{"compound": "CoHfGe", "space_group": "Pnma", "system": "under uniaxial strain of +1% in the [010] direction", "method": "r2SCAN", "maximum first-shell bond length around hafnium [Å]": 3.474, "average transverse strain [%]": -0.330}
{"compound": "In3Zn3Co3Zr2Hf", "space_group": "Imm2", "system": "(001)-plane biaxial strain: +0.5%", "method": "r2SCAN", "maximum first-shell bond length around hafnium [Å]": 2.739, "strain perpendicular to the (001) plane [%]": -0.722}